Simulation summary

Cu$_3$RuZr$_4$ in P4/mmm was studied in DFT-r2SCAN, where its ε$_2$^inter(3 eV) equals 11 and its ε$_2$^inter(5 eV) equals 12.
Within DFT-r2SCAN, CuSn4S8 in F-43m is found to have an ε$_2$^inter(3 eV) of 3.5 and an ε$_2$^inter(5 eV) of 10.
RhNiScSi$_2$ in I$\bar{4}$m2 was studied in DFT-r2SCAN, where its ε$_2$^inter(0.5 eV) equals 64, its ε$_2$^inter(0.75 eV) equals 45, its ε$_2$^inter(1 eV) equals 38, its ε$_2$^inter(1.25 eV) equals 30, its ε$_2$^inter(1.5 eV) equals 22 and its ε$_2$^inter(2 eV) equals 17.
Within DFT-r2SCAN, Zn$_2$CaBa in Amm2 is found to have an ε$_2$^inter(0.5 eV) of 68, an ε$_2$^inter(0.75 eV) of 40, an ε$_2$^inter(1 eV) of 29, an ε$_2$^inter(1.25 eV) of 22, an ε$_2$^inter(1.5 eV) of 17 and an ε$_2$^inter(2 eV) of 8.7.
Within DFT-r2SCAN, BiSr$_2$F$_8$ in Immm is found to have an ε$_2$^inter(3 eV) of 0.40 and an ε$_2$^inter(5 eV) of 2.3.
Within DFT-r2SCAN, In$_5$Mg$_2$ in P4/mbm is found to have an ε$_2$^inter(0.5 eV) of 171, an ε$_2$^inter(0.75 eV) of 70, an ε$_2$^inter(1 eV) of 53, an ε$_2$^inter(1.25 eV) of 47, an ε$_2$^inter(1.5 eV) of 25 and an ε$_2$^inter(2 eV) of 15.
Within DFT-r2SCAN, Pt$_3$IrSc$_2$Ge$_4$ in P$\bar{4}$m2 is found to have an ε$_2$^inter(0.5 eV) of 32, an ε$_2$^inter(0.75 eV) of 26, an ε$_2$^inter(1 eV) of 19, an ε$_2$^inter(1.25 eV) of 23, an ε$_2$^inter(1.5 eV) of 26 and an ε$_2$^inter(2 eV) of 20.
Within DFT-r2SCAN, Au$_2$Pt$_4$La$_3$ in C2/m is found to have an ε$_2$^inter(3 eV) of 16 and an ε$_2$^inter(5 eV) of 7.4.
Within DFT-r2SCAN, InMgSr in P4/nmm is found to have an ε$_2$^inter(3 eV) of 9.6 and an ε$_2$^inter(5 eV) of 2.8.
CaLa2SnO in P4/mmm was studied in r²SCAN+rVV10, where its ε$_2$^inter(0.5 eV) equals 41, its ε$_2$^inter(0.75 eV) equals 28, its ε$_2$^inter(1 eV) equals 19, its ε$_2$^inter(1.25 eV) equals 11, its ε$_2$^inter(1.5 eV) equals 7.0 and its ε$_2$^inter(2 eV) equals 10.
Within DFT-r2SCAN, Sc6C2PS3 in C2/m is found to have an ε$_2$^inter(0.5 eV) of 3.7, an ε$_2$^inter(0.75 eV) of 0.94, an ε$_2$^inter(1 eV) of 0.34, an ε$_2$^inter(1.25 eV) of 0.15, an ε$_2$^inter(1.5 eV) of 0.12 and an ε$_2$^inter(2 eV) of 7.0.
AgIr$_3$Ba$_4$ in Pm was studied in DFT-r2SCAN, where its ε$_2$^inter(0.5 eV) equals 27, its ε$_2$^inter(0.75 eV) equals 30, its ε$_2$^inter(1 eV) equals 25, its ε$_2$^inter(1.25 eV) equals 17, its ε$_2$^inter(1.5 eV) equals 16 and its ε$_2$^inter(2 eV) equals 15.
Within r²SCAN+rVV10, Ni$_2$SbSe$_2$ in P6$_3$/mmc is found to have an ε$_2$^inter(3 eV) of 14 and an ε$_2$^inter(5 eV) of 8.9.
Within DFT-r2SCAN, SrGa4 in I4/mmm is found to have an ε$_2$^inter(0.5 eV) of 42, an ε$_2$^inter(0.75 eV) of 30, an ε$_2$^inter(1 eV) of 18, an ε$_2$^inter(1.25 eV) of 16, an ε$_2$^inter(1.5 eV) of 22 and an ε$_2$^inter(2 eV) of 27.
Within DFT-r2SCAN, Mo$_2$Sc$_2$Ge$_2$C in C2/m is found to have an ε$_2$^inter(0.5 eV) of 45, an ε$_2$^inter(0.75 eV) of 31, an ε$_2$^inter(1 eV) of 27, an ε$_2$^inter(1.25 eV) of 24, an ε$_2$^inter(1.5 eV) of 21 and an ε$_2$^inter(2 eV) of 19.
Within r²SCAN+rVV10, rock-salt YBi in Fm-3m is found to have an ε$_2$^inter(0.5 eV) of 5.6, an ε$_2$^inter(0.75 eV) of 1.0, an ε$_2$^inter(1 eV) of 7.5, an ε$_2$^inter(1.25 eV) of 16, an ε$_2$^inter(1.5 eV) of 14 and an ε$_2$^inter(2 eV) of 13.